Computed values

At the OFR2 level, Co2 La1 [Fd-3m, no. 227] (spins alternating (001) planes) (remark: doubtful: it includes the strain energy of another functional's geometry) shows an energy relative to the ferromagnetic start of 19.39 meV per Co atom.
At the HSE12 level, B1 C3 Co8 [C2/m, no. 12] (no spin) (remark: doubtful: it includes the strain energy of another functional's geometry) shows an energy relative to the ferromagnetic start of 502.8 meV per Co atom.